DFT results

r²SCAN run on yttrium dioxymonocyanamide (Y2O2(CN2)) (space group P-3m1), (0001)-oriented surface, O termination above Y, from the bulk band edges finished: valence band maximum below the vacuum level = 6.23 eV